Computed values

r²SCAN+U predicts that nickel orthogermanate (Ni<sub>2</sub>GeO<sub>4</sub>) (Fd-3m) (300 K) has a median free path (heat carriers) of 180 nm, a median speed (heat carriers) of 3.8 km/s and a median lifetime (heat carriers) of 41 ps. r²SCAN+rVV10 with HSE06 band edges predicts that P-43m Cu3TaSe4(110) on Pnma LaGaO3(100) has a valence offset (film less substrate) of 1.95 eV and a conduction offset (film less substrate) of -1.16 eV. r2SCAN predicts that Ni<sub>2</sub>Na<sub>3</sub>O<sub>6</sub> (C2/m) has a net moment of 0.09 μB/atom. r2SCAN predicts that Sc<sub>4</sub>SrSi<sub>5</sub>O<sub>17</sub> (P2<sub>1</sub>/m) has an elastic constant (C44) of 59.0 GPa, an elastic constant (C55) of 74.4 GPa, an elastic constant (C66) of 72.3 GPa, an elastic constant (C15) of 8.0 GPa, an elastic constant (C25) of 22.1 GPa and an elastic constant (C35) of -9.3 GPa. r²SCAN with spin–orbit coupling predicts that CoLu<sub>2</sub>B<sub>6</sub> (Pbam) has a spin magnetisation of 0.17 T. r²SCAN+rVV10 predicts that L12 NbIr<sub>3</sub> (100) on top of hexagonal Co (10-10) has a work of separation of 4.90 J/m², a shortest distance across of 2.31 Å and a contact potential of 0.255 eV. r2SCAN predicts that Co<sub>5</sub>MnHf<sub>2</sub>B<sub>2</sub> (P4/mbm) (remark: the magnetic order is undecided) has a largest atomic moment of 3.49 μB, a magnetisation of 0.57 T, a size of the spin polarisation at Fermi level of 56 % and a lead of parallel spins over the best other order of 3 meV per magnetic atom. r²SCAN+rVV10 with HSE06 band edges predicts that a Br interstitial in ThBaBr<sub>6</sub> (Pmma) has an emission width at 300 K (electron capture at charge 0) of 0.54 eV.